r²SCAN+U predicts that monoclinic NaFeP$_{2}$O$_{6}$F$_{2}$ in #14 has a principal EFG component V$_{zz}$ at the Na site of -1.72 ×10²¹ V/m², an electric field gradient asymmetry η at the sodium nucleus of 0.57, a Na NQCC (absolute value) of 4.31 MHz, a highest ν$_{NQR}$(Na) of 2.27 MHz, a principal EFG component V$_{zz}$ at the Fe site of 1.99 ×10²¹ V/m² and an electric field gradient asymmetry η at the iron nucleus of 0.38.
r²SCAN+rVV10 gives YCl2F in Immm a principal EFG component V$_{zz}$ at the F site of 3.59 ×10²¹ V/m² and an electric field gradient asymmetry η at the fluorine nucleus of 0.05.
r²SCAN+U gives tetragonal K$_{2}$CaNpF$_{8}$ in #119 a principal EFG component V$_{zz}$ at the Ca site of -0.178 ×10²¹ V/m², an electric field gradient asymmetry η at the calcium nucleus of 0.00, a Ca NQCC (absolute value) of 0.176 MHz, a highest ν$_{NQR}$(Ca) of 0.038 MHz, a principal EFG component V$_{zz}$ at the F site of 4.59 ×10²¹ V/m² and an electric field gradient asymmetry η at the fluorine nucleus of 0.13.
DFT-r2SCAN predicts that orthorhombic YNi$_{6}$Pt$_{6}$ in #71 has a principal EFG component V$_{zz}$ at the Y site of -2.50 ×10²¹ V/m² and an electric field gradient asymmetry η at the yttrium nucleus of 0.65.
DFT-r2SCAN predicts that orthorhombic ZrNbAl$_{2}$ in #62 has a principal EFG component V$_{zz}$ at the Zr site of 6.98 ×10²¹ V/m², an electric field gradient asymmetry η at the zirconium nucleus of 0.32, a Zr NQCC (absolute value) of 29.7 MHz, a highest ν$_{NQR}$(Zr) of 8.74 MHz, a principal EFG component V$_{zz}$ at the Nb site of -2.26 ×10²¹ V/m² and an electric field gradient asymmetry η at the niobium nucleus of 0.28.
DFT-r2SCAN gives GdPdHg in P-62m a principal EFG component V$_{zz}$ at the Gd site of -2.21 ×10²¹ V/m², a Gd NQCC (absolute value) of 68.0 MHz and a highest ν$_{NQR}$(Gd) of 34.9 MHz.
DFT-r2SCAN gives monoclinic Mg$_{2}$MnNbN$_{4}$ in #10 a principal EFG component V$_{zz}$ at the Mn site of 2.95 ×10²¹ V/m², an electric field gradient asymmetry η at the manganese nucleus of 0.20, a Mn NQCC (absolute value) of 23.5 MHz, a highest ν$_{NQR}$(Mn) of 7.00 MHz, a principal EFG component V$_{zz}$ at the Nb site of -9.35 ×10²¹ V/m² and an electric field gradient asymmetry η at the niobium nucleus of 0.20.
r²SCAN+rVV10 gives tetragonal Mg$_{2}$SnBi in #123 a principal EFG component V$_{zz}$ at the Bi site of -38.8 ×10²¹ V/m², an electric field gradient asymmetry η at the bismuth nucleus of 0.00, a Bi NQCC (absolute value) of 396 MHz and a highest ν$_{NQR}$(Bi) of 66.0 MHz.
DFT-r2SCAN gives monoclinic La$_{8}$IrPt$_{2}$C in #10 a principal EFG component V$_{zz}$ at the C site of 0.48 ×10²¹ V/m² and an electric field gradient asymmetry η at the carbon nucleus of 0.06.
DFT-r2SCAN gives cubic Sr$_{3}$N$_{2}$ in #206 a principal EFG component V$_{zz}$ at the Sr site of -7.90 ×10²¹ V/m², an electric field gradient asymmetry η at the strontium nucleus of 0.97, a Sr NQCC (absolute value) of 58.2 MHz and a highest ν$_{NQR}$(Sr) of 8.92 MHz.
DFT-r2SCAN predicts that SrCu11 in I41/amd has a principal EFG component V$_{zz}$ at the Sr site of 1.41 ×10²¹ V/m², an electric field gradient asymmetry η at the strontium nucleus of 0.00, a Sr NQCC (absolute value) of 10.4 MHz and a highest ν$_{NQR}$(Sr) of 1.73 MHz.
DFT-r2SCAN gives monoclinic KCuCrSe$_{2}$S in #11 a principal EFG component V$_{zz}$ at the K site of -1.47 ×10²¹ V/m², an electric field gradient asymmetry η at the potassium nucleus of 0.35, a K NQCC (absolute value) of 2.14 MHz, a highest ν$_{NQR}$(K) of 1.09 MHz, a principal EFG component V$_{zz}$ at the Cu site of 3.58 ×10²¹ V/m² and an electric field gradient asymmetry η at the copper nucleus of 0.85.
DFT-r2SCAN predicts that Sr2Mn2OSe2F2 in I4/mmm has a principal EFG component V$_{zz}$ at the Sr site of 2.51 ×10²¹ V/m², an electric field gradient asymmetry η at the strontium nucleus of 0.00, a Sr NQCC (absolute value) of 18.5 MHz, a highest ν$_{NQR}$(Sr) of 3.09 MHz, a principal EFG component V$_{zz}$ at the Mn site of -7.93 ×10²¹ V/m² and an electric field gradient asymmetry η at the manganese nucleus of 0.03.
r²SCAN+rVV10 gives monoclinic Rb$_{2}$PaNp$_{2}$Se$_{6}$ in #12 a principal EFG component V$_{zz}$ at the Rb site of -3.94 ×10²¹ V/m², an electric field gradient asymmetry η at the rubidium nucleus of 0.11, a Rb NQCC (absolute value) of 12.7 MHz and a highest ν$_{NQR}$(Rb) of 6.37 MHz.
DFT-r2SCAN predicts that BaSrZn10 in Pmmm has a principal EFG component V$_{zz}$ at the Ba site of 4.36 ×10²¹ V/m², an electric field gradient asymmetry η at the barium nucleus of 0.22, a Ba NQCC (absolute value) of 24.9 MHz, a highest ν$_{NQR}$(Ba) of 12.5 MHz, a principal EFG component V$_{zz}$ at the Sr site of -0.79 ×10²¹ V/m² and an electric field gradient asymmetry η at the strontium nucleus of 1.
r²SCAN+U gives trigonal TlMgUBr$_{6}$ in #163 a principal EFG component V$_{zz}$ at the Br site of -10.8 ×10²¹ V/m², an electric field gradient asymmetry η at the bromine nucleus of 0.41, a Br NQCC (absolute value) of 80.8 MHz and a highest ν$_{NQR}$(Br) of 41.5 MHz.
DFT-r2SCAN gives Ca2LuNbO6 in P21/c a principal EFG component V$_{zz}$ at the Ca site of -2.56 ×10²¹ V/m², an electric field gradient asymmetry η at the calcium nucleus of 0.48, a Ca NQCC (absolute value) of 2.52 MHz, a highest ν$_{NQR}$(Ca) of 0.528 MHz, a principal EFG component V$_{zz}$ at the Lu site of 5.48 ×10²¹ V/m² and an electric field gradient asymmetry η at the lutetium nucleus of 0.66.
r²SCAN+rVV10 predicts that monoclinic C$_{18}$H$_{17}$NO$_{2}$S in #4 has a principal EFG component V$_{zz}$ at the N site of -7.75 ×10²¹ V/m², an electric field gradient asymmetry η at the nitrogen nucleus of 0.31, a N NQCC (absolute value) of 3.83 MHz, a highest ν$_{NQR}$(N) of 3.17 MHz, a principal EFG component V$_{zz}$ at the S site of -27.1 ×10²¹ V/m² and an electric field gradient asymmetry η at the sulfur nucleus of 0.60.
DFT-r2SCAN gives tetragonal RaMgGe in #129 a principal EFG component V$_{zz}$ at the Ra site of 9.65 ×10²¹ V/m², an electric field gradient asymmetry η at the radium nucleus of 0.00, a principal EFG component V$_{zz}$ at the Mg site of 0.04 ×10²¹ V/m², an electric field gradient asymmetry η at the magnesium nucleus of 0.00, a Mg NQCC (absolute value) of 0.203 MHz and a highest ν$_{NQR}$(Mg) of 0.061 MHz.
r²SCAN+rVV10 predicts that rhombohedral BaSrNiCu in #160 has a principal EFG component V$_{zz}$ at the Ba site of -8.29 ×10²¹ V/m², an electric field gradient asymmetry η at the barium nucleus of 0.00, a Ba NQCC (absolute value) of 47.3 MHz, a highest ν$_{NQR}$(Ba) of 23.7 MHz, a principal EFG component V$_{zz}$ at the Sr site of -1.66 ×10²¹ V/m² and an electric field gradient asymmetry η at the strontium nucleus of 0.00.
DFT-r2SCAN predicts that AgInSe2 in R-3m has a principal EFG component V$_{zz}$ at the Se site of -1.11 ×10²¹ V/m² and an electric field gradient asymmetry η at the selenium nucleus of 0.00.
DFT-r2SCAN predicts that RbK₂ZrF₇ in #8 has a principal EFG component V$_{zz}$ at the Rb site of 7.71 ×10²¹ V/m², an electric field gradient asymmetry η at the rubidium nucleus of 0.32, a Rb NQCC (absolute value) of 24.9 MHz, a highest ν$_{NQR}$(Rb) of 12.6 MHz, a principal EFG component V$_{zz}$ at the K site of 2.37 ×10²¹ V/m² and an electric field gradient asymmetry η at the potassium nucleus of 0.53.
DFT-r2SCAN predicts that orthorhombic HfZr$_{7}$ in #71 has a principal EFG component V$_{zz}$ at the Hf site of 3.41 ×10²¹ V/m², an electric field gradient asymmetry η at the hafnium nucleus of 0.39, a Hf NQCC (absolute value) of 278 MHz and a highest ν$_{NQR}$(Hf) of 58.7 MHz.
r²SCAN+rVV10 predicts that Na2AuSb in Cmcm has a principal EFG component V$_{zz}$ at the Na site of -0.49 ×10²¹ V/m², an electric field gradient asymmetry η at the sodium nucleus of 0.09, a Na NQCC (absolute value) of 1.24 MHz, a highest ν$_{NQR}$(Na) of 0.620 MHz, a principal EFG component V$_{zz}$ at the Sb site of -14.1 ×10²¹ V/m² and an electric field gradient asymmetry η at the antimony nucleus of 0.27.